Ir-Zn-Ga compound Ir6Zn5Ga [Immm] / r²SCAN / states at Fermi level with spin-orbit coupling: 0.50 per eV per atom
Mn-Fe-Co compound Mn3FeCo4 [P4/mmm] / r²SCAN / magnetisation: 2.17 T / spin polarisation at Fermi level: 79 %
Cu10Hg3Zn2Sn5S20 [C2] / r²SCAN / elastic constant (C46): -1.9 GPa
Cs2NiBrCl5 [I4mm], ε_biax = +2.4% in the (001) plane / MS0 / calculated band gap: 1.17 eV
Pnma Ba3GeO(010) on Fm-3m SrO(100) / r2SCAN+rVV10 with HSE06 band edges / valence offset (film less substrate): 3.50 eV / conduction offset (film less substrate): -0.697 eV
LaAs2P3 [P2_1/m] / r²SCAN / absorption of a small sphere in water (400 to 700 nm): 6.8 μm²/μm³ / absorption of a small sphere in water (700 to 1350 nm): 1.2 μm²/μm³
cadmium mercury zinc telluride CdHg2ZnTe4 [P-42m], Sb-on-Zn substitution (Sb_Zn), site fraction 1/4 / r2SCAN+D4 (remark: doubtful) / net spin moment of the cell: 0.244 μB / largest spin moment on one atom: 0.075 μB
CaAl2O(BO3)2 [R-3c] / r²SCAN / elastic constant (C11): 211 GPa / elastic constant (C12): 71.6 GPa / elastic constant (C13): 67.7 GPa / elastic constant (C33): 162 GPa / elastic constant (C44): 20.1 GPa / elastic constant (C14): -9.4 GPa
In2Al2N3Sb [C2] / r²SCAN / density: 5.714 g/cm³ / mean distance to the nearest neighbour: 2.072 Å / lattice constant a: 10.52 Å / lattice constant b: 5.203 Å / lattice constant c: 5.276 Å / β of the conventional cell: 115.7 °
MgGa2SiN4 [I-42m], electrons as charge carriers / r2SCAN+SOC / Seebeck coefficient at 900 K (doping 1e+18 per cm³): -475 μV/K / Seebeck coefficient at 900 K (doping 1e+19 per cm³): -281 μV/K / Seebeck coefficient at 900 K (doping 1e+20 per cm³): -115 μV/K
rubidium silver plutonium bromide RbAgPuBr6 [P-31c] / r2SCAN+U / energy above hull: 25 meV/atom / density: 4.35 g/cm³
Mg-Rh-Pt compound MgRh2Pt [P4/mmm], Cu-on-Rh substitution (Cu_Rh), site fraction 1/16 / GGA-PBEsol / density of states within about 0.4 eV of the Fermi level: 0.870 states/eV per atom
KFeIO6 [P312] / r²SCAN / field gradient Vzz (K): -2.56 ×10²¹ V/m² / field gradient's asymmetry (K): 0.02 / quadrupole coupling size (K): 3.73 MHz / highest NQR line (K): 1.87 MHz / field gradient Vzz (Fe): -14.1 ×10²¹ V/m² / field gradient's asymmetry (Fe): 0.14
Sr3BiGaO6 [P21/c] / r2SCAN+SOC / valence spin splitting: 0.00 meV / valence spin splitting coefficient α: 0.00 eV Å / conduction spin splitting: 0.00 meV / conduction spin splitting coefficient α: 0.00 eV Å
C-type Sc2O3, C-on-O substitution (C_O) / HSE06 / zero phonon line (electron capture at charge +3): 2.96 eV / relaxation energy (electron capture at charge +3): 1.98 eV / emission peak if radiative (electron capture at charge +3): 0.98 eV / emission width at 300 K (electron capture at charge +3): 0.81 eV
Na4AgCl5 [R-3m], (11-20) surface, 5.9 Å film / PET-MAD-S 1.6 (machine-learned potential) / surface energy: 0.40 J/m²